Calculated properties

Formula	Space group	Case	expt.	Functional	Remark	Result
BiInO3	Pna21	V on In's site	-	hybrid DFT (HSE06)	-	transition level ε(−/3−) measured from the VBM 3.76 eV; transition level ε(−/3−) measured down from the CBM 0.41 eV; transition level ε(3−/4−) measured from the VBM 4.03 eV; transition level ε(3−/4−) measured down from the CBM 0.15 eV
P-62m TaN(10-10) on P3121 AlAsO4(0001)	-	-	-	r²SCAN+rVV10 with HSE06 band edges	this method failed a lab check: a barrier's change between two metals on one substrate	n-type Schottky barrier height 1.14 eV; p-type Schottky barrier height 5.09 eV
tetragonal La-Zn-Bi compound LaZnBi2	I4/mmm	-	-	r²SCAN+rVV10	-	DOS-weighted average of E − E_F over occupied Bi 6s states -11.40 eV; 6p-projected electron count per Bi site in the occupied bands 3.6; DOS-weighted average of E − E_F over occupied Bi 6p states -3.03 eV
hexagonal Fe3SnGe2 (iron tin germanide)	P6/mmm	-	-	DFT (r2SCAN)	-	Fe-site V_zz -2.87 ×10²¹ V/m²; (V_xx − V_yy)/V_zz at the Fe site 0.54; Sn-site V_zz 47.6 ×10²¹ V/m²; (V_xx − V_yy)/V_zz at the Sn site 0.00; Ge-site V_zz -15.2 ×10²¹ V/m²; (V_xx − V_yy)/V_zz at the Ge site 0.00
Sr3Ta2O8	C2/c	(110) surface, ending in SrO2 over O, from the bulk band edges	-	DFT (r2SCAN)	-	surface IP 4.87 eV
tetragonal MgCeSbN	P4/nmm	-	-	DFT (r2SCAN)	-	hole effective mass in the ab plane 0.38 m_e; hole mass parallel to the c-axis 0.91 m_e
amorphous In54Al25W12Zn9 oxide	-	-	-	r²SCAN+rVV10	a learned potential made the glass	density d 6.05 g cm⁻³
cubic K2LiGaF6 (potassium lithium gallium fluoride)	Fm-3m	Ga on the Li site	-	r²SCAN with HSE06 band edges	further charges may be stable	free-to-bound emission linewidth at room temperature (hole capture in charge state 0) 0.91 eV
triclinic Ni2CuSbO6	P1	-	-	r²SCAN+U	-	average copper spin moment with its induced spin polarisation included 0.80 Bohr magnetons
orthorhombic In2O3 (diindium trioxide)	Pnma	-	In2O3 (Ia-3): formation enthalpy -221.5 kcal/mol (298 K)	DFT (r2SCAN)	-	formation energy per atom -1.63 eV per atom
InHCl	I4/mmm	-	-	r²SCAN+rVV10	-	avg. Bader vol. (In) 34.2 Å3; avg. Bader vol. (H) 9.8 Å3; avg. Bader vol. (Cl) 28.5 Å3
rhombohedral AgTaCl6 (silver tantalum chloride)	R-3	+1.5% biaxial strain in the (0001) plane	-	hybrid DFT (HSE06)	-	length of lattice vector a 6.600 Å; c-axis lattice parameter 17.44 Å; ρ_calc 3.796 g cm⁻³; average nearest-neighbor distance 2.411 Å; d_min(Cl–first shell) 2.355 Å; longest Cl bond length in the first coordination shell 2.355 Å